Simulation summary

Crystal; Symmetry; Functional; Remark; Result
AsIn₃NP; No. 156; PET-MAD-S 1.6 (machine-learned potential); -; "cell volume V (Z = 1) 137.4 Å³; volume per atom 22.90 Å³"
AgMnSe₂; No. 160; GGA-PBEsol; -; cell volume V (hexagonal axes, 12 atoms) 244.4 Å³
Be₂Cu₃Mn₄Ni₃; No. 187; r2SCAN meta-GGA; -; "volume of the unit cell 140.3 Å³; number of atoms in the cell 12; volume per atom 11.69 Å³"
AlGaIn₂Sb₄; No. 8; PET-MAD-S 1.6+D3(BJ) (machine-learned potential); -; "conventional cell volume 502.9 Å³; number of formula units Z 2"
B20 ReSi; -; DFT-LDA; -; "cell volume V 106.1 Å³; number of atoms in the cell 8"
Cl₂Zn; No. 164; r2SCAN+rVV10; -; unit-cell volume (Z = 1) 62.79 Å³
Ge₂N₄Si; No. 6; PET-OMAD-S+D3(BJ) (machine-learned potential); -; volume of the conventional unit cell (Z = 2) 161.9 Å³
NbO₄Ti; No. 51; GGA-PBEsol; doubtful; "unit-cell volume 215.4 Å³; number of formula units Z 2; volume per atom 17.95 Å³"
RbSr2GdSn12O16; P3; r2SCAN meta-GGA; -; "cell volume 600.0 Å³; number of atoms in the cell 32"
O₂₄Sc₇V₉; No. 1; r2SCAN+U; -; unit cell volume (Z = 1) 442.0 Å³
C₂Sc₃Y₃; No. 5; SevenNet-l3i5 (machine-learned potential); -; "volume of the unit cell 354.5 Å³; number of atoms in the cell 16"
Al₂Mg₃O₁₈Si₆; No. 66; r2SCAN meta-GGA; -; "unit-cell volume 1527 Å³; number of atoms in the cell 116; volume per atom 13.16 Å³"
AuCu3-type In₃Y; -; r2SCAN meta-GGA; -; "volume of the conventional unit cell (Z = 1) 98.40 Å³; volume per atom 24.60 Å³"
In₂Te₄Zn; No. 82; MS2; -; "unit cell volume 469.3 Å³; number of formula units Z 2"
Ba3InS4Cl; I4/mcm; optB86b-vdW; -; "cell volume V 995.8 Å³; number of atoms in the cell 36"
Co₂Ni₅Pt₂; No. 12; r2SCAN meta-GGA; -; unit cell volume (Z = 2) 212.4 Å³